Simulation summary

Task: estimate the r2SCAN+DMFT at 600 K with a fixed double counting result for CoFe4B3 (space group Fmm2).
Answer: percentage of magnetic-ion-derived states at the poorer edge of the DMFT gap E_g, reported as 0 if E_g is zero or set by a wide band 0.00 %

Task: estimate the r2SCAN+DMFT at 600 K result for V6Ta2La3SrNa4O24 (space group R32) (double counting: following, bands: r2scan, kelvin: 600).
Answer: percentage of magnetic-ion-derived states at the poorer edge of the DMFT gap E_g, reported as 0 if E_g is zero or set by a wide band 0.00 %

Task: estimate the r2SCAN+DMFT at 600 K with a fixed double counting result for RhFe3Y2Ge4 (space group P-4m2) (double counting: fixed, bands: r2scan, kelvin: 600).
Answer: percentage of magnetic-ion-derived states at the poorer edge of the DMFT gap E_g, reported as 0 if E_g is zero or set by a wide band 0.00 %

Task: estimate the PBEsol+DMFT at 600 K with a fixed double counting result for Al3Mn (space group I4/mmm) (double counting: fixed, bands: pbesol, kelvin: 600).
Answer: percentage of magnetic-ion-derived states at the poorer edge of the DMFT gap E_g, reported as 0 if E_g is zero or set by a wide band 0.00 %

Task: estimate the PBEsol+DMFT at 600 K with a fixed double counting result for Fe4Li3As4 (space group P4mm) (double counting: fixed, kelvin: 600).
Answer: percentage of magnetic-ion-derived states at the poorer edge of the DMFT gap E_g, reported as 0 if E_g is zero or set by a wide band 0.00 %

Task: estimate the PBEsol+DMFT at 600 K with no U on the anions result for Ni2O5P (space group Pnma) (double counting: following, bands: pbesol, kelvin: 600).
Answer: percentage of magnetic-ion-derived states at the poorer edge of the DMFT gap E_g, reported as 0 if E_g is zero or set by a wide band 0.00 %

Q: What does r2SCAN+DMFT at 600 K give for copper stannate (CuSnO3) (space group P-1) (double counting: following, bands: r2scan, kelvin: 600)?
A: The percentage of magnetic-ion-derived states at the poorer edge of the DMFT gap E_g, reported as 0 if E_g is zero or set by a wide band is 0.00 %.

Task: estimate the r2SCAN+DMFT at 600 K result for Nb5Ba5O14 (space group P2/m).
Answer: percentage of magnetic-ion-derived states at the poorer edge of the DMFT gap E_g, reported as 0 if E_g is zero or set by a wide band 0.00 %